Simulation summary

According to r2SCAN+rVV10, a random alloy of Zr0.857W0.143S2 in P-3m1 has a mixing energy of 29.2 meV/atom, a regular-solution coefficient of the mixing energy of 0.716 eV per shared site, a net spin magnetic moment per atom of 0.03 μB/atom, a density of 4.21 g cm⁻³ and a volume expansion relative to Vegard's rule of 0.2 %. According to r2SCAN+U, Ba(VO)2(HSeO3)2(SeO3)2 in P21/c has an electron effective mass m_e* at 2° from a of 5.0 m_e, an electron mass parallel to the b-axis of 8.8 m_e and an electron effective mass at 2° from the normal to the ab plane of 12 m_e.